[GW (G0W0 from r2SCAN)] ScAs3S6 in P2_1/m, #11: calculated smallest valence-to-conduction band separation at the same k-point = 1.40 eV, quasiparticle renormalization factor Z at the VBM = 0.75, Z_CBM = 0.77, calculated Eg (with SOC) = 1.39 eV, calculated SOC-corrected minimum direct gap = 1.39 eV